DFT results

Within r2SCAN+rVV10, C$_{18}$H$_{20}$N$_{6}$O$_{10}$ (space group C2) is found to have an elastic constant (C44) of 5.3 GPa, an elastic constant (C55) of 10.8 GPa, an elastic constant (C66) of 7.2 GPa, an elastic constant (C15) of 12.1 GPa, an elastic constant (C25) of 0.6 GPa and an elastic constant (C35) of 5.5 GPa.
A15 Ti$_{3}$Ir (+3.6% biaxial strain parallel to (001), zero out-of-plane strain) was studied in GGA-PBEsol, where its lowest optical phonon at the zone centre (negative if imaginary) equals 67.44 cm⁻¹.
Within HSE06, Ag$_{2}$PS$_{3}$ (space group P2$_{1}$/c) is found to have a computed band gap of 2.87 eV.
Within r²SCAN, NaGd3Ti2Sb2O14 (space group C2/m) is found to have an effective density of valence states at 300 K of 6.9e+19 per cm³, a distance to the next valence band of its spin of 0.04 eV and a distance to the valence top of the other spin of 0.20 eV.
Within HSEsol, cubic KTaO$_{3}$ is found to have an electronic permittivity of 4.56, a lowest optical vibration at Γ of 55 cm⁻¹ and a highest vibration at Γ, with the longitudinal shift of 827 cm⁻¹. Experimentally, it has an electronic permittivity of 4.592.
CsLiBaF$_{4}$ (space group Cmcm) was studied in r2SCAN + SOC, where its valence spin splitting equals 0.00 meV, its valence spin splitting coefficient α equals 0.00 eV Å, its conduction spin splitting equals 0.00 meV and its conduction spin splitting coefficient α equals 0.00 eV Å.
Within r²SCAN, Sb2(PO4)3 (space group R-3) is found to have a mean phonon frequency (Sb) of 208 cm-1, a mean phonon frequency (P) of 639 cm-1 and a mean phonon frequency (O) of 498 cm-1.
Within r2SCAN with HSE06 band edges, a carbon substitutional on oxygen in Sb$_{2}$(SO$_{4}$)$_{3}$ (space group P2$_{1}$/c) (Wyckoff site 4e at 0.16, 0.56, 0.4, growth conditions giving the lowest defect formation energy) (remark: further charges may be stable) is found to have a formation energy with Fermi level at valence band top (charge +1) of 1.72 eV, a formation energy with Fermi level at valence band top (charge 0) of 4.23 eV, a formation energy with Fermi level at valence band top (charge -1) of 7.47 eV and a formation energy with Fermi level at valence band top (charge -2) of 10.07 eV.
MgSO3 (space group P21/c) was studied in r²SCAN, where its nearest neighbours (S–O) equals 1.53 Å and its nearest neighbours (Mg–O) equals 2.06 Å.
LiInS$_{2}$ (space group Pna2$_{1}$) was studied in strained cells' levels (r2SCAN, without spin-orbit coupling), where its electrons' deformation potential equals 1.8 eV.
Y$_{2}$Ni$_{4}$AlGe$_{3}$ (space group P$\bar{4}$m2) (uniaxially strained by +3% along [100]) was studied in r²SCAN, where its lattice constant c equals 9.681 Å, its density equals 6.847 g/cm³, its mean distance to the nearest neighbour equals 2.495 Å, its shortest distance from Y to its first shell of neighbours equals 3.083 Å, its longest distance from Y to its first shell of neighbours equals 3.220 Å and its mean transverse strain equals -0.844 %.
InAlBP$_{3}$ (space group Pmn2$_{1}$) was studied in r²SCAN, where its energy of formation equals -0.31 eV/atom.
Within HSE06, Y3ZrO6 (space group R-3) is found to have a computed band gap of 0.45 eV.
cubic K2PtBr6 (space group Fm-3m) was studied in r2SCAN+rVV10, where its field gradient Vzz (K) equals 0.00 ×10²¹ V/m², its field gradient Vzz (Pt) equals 0.00 ×10²¹ V/m², its field gradient Vzz (Br) equals 55.2 ×10²¹ V/m², its field gradient's asymmetry (Br) equals 0.00, its quadrupole coupling size (Br) equals 412 MHz and its highest NQR line (Br) equals 206 MHz.
Sr2TaPt7P3 (space group I-4m2) was studied in r²SCAN, where its electrons per atom (filled shells, Ta 5d) equals 3.7, its band centre from the Fermi level (filled shells, Ta 5d) equals -4.38 eV, its electrons per atom (filled shells, Pt 5d) equals 8.9, its band centre from the Fermi level (filled shells, Pt 5d) equals -4.11 eV, its electrons per atom (filled shells, P 3p) equals 3.9 and its band centre from the Fermi level (filled shells, P 3p) equals -4.60 eV.
Ca$_{6}$Ni$_{5}$O$_{15}$ (space group P2$_{1}$) was studied in r2SCAN+U and HSE06 (remark: signs depend on the cell's orientation), where its piezoelectric strain coefficient (d14) equals 0.6 pC/N, its piezoelectric strain coefficient (d16) equals -2.2 pC/N, its piezoelectric strain coefficient (d21) equals -0.3 pC/N, its piezoelectric strain coefficient (d22) equals 1.8 pC/N, its piezoelectric strain coefficient (d23) equals -1.1 pC/N and its piezoelectric strain coefficient (d25) equals -1.5 pC/N.